Calculated properties

Compound & Space group & Method & Spin moment of Mn [μB] & measured \\
\hline
rock-salt MnO & Fm-3m & optB88-vdW & 4.03 & ordered moment = 5 μB (for Mn, neutron diffraction) \\